Computed values

Formula; Space group; Theory; Density [g/cm³]; Energy above competing phases [meV/atom]; Cohesive energy [eV/atom]; States at Fermi level [per eV per atom]
Sc₅As₃; #62; r2SCAN; 4.71; -2; 4.84; 0.71